{"compound": "Ni9Sn2Ge", "space_group": "P4/mmm", "system": "119Sn Mössbauer spectrum", "method": "r2SCAN", "δIS (Sn, rel. to CaSnO₃ or SnO₂) [mm/s]": 1.42, "electric quadrupole splitting at the tin nucleus [mm/s]": -0.08, "electric field gradient Vzz at Sn [×10²¹ V/m²]": 1.02, "EFG asymmetry parameter η at the Sn site": 0.00}
{"compound": "Au₄LaMgSn₂", "space_group": "R3̄m, No. 166", "system": "119Sn Mössbauer spectrum", "method": "r2SCAN", "δIS (Sn, rel. to CaSnO₃ or SnO₂) [mm/s]": 1.98, "electric quadrupole splitting at the tin nucleus [mm/s]": -0.20, "electric field gradient Vzz at Sn [×10²¹ V/m²]": 2.38, "EFG asymmetry parameter η at the Sn site": 0.00}